Simulation summary

LaFe3Si2 (#191) was studied in rSCAN, where its unit cell volume (Z = 1) equals 92.29 Å³.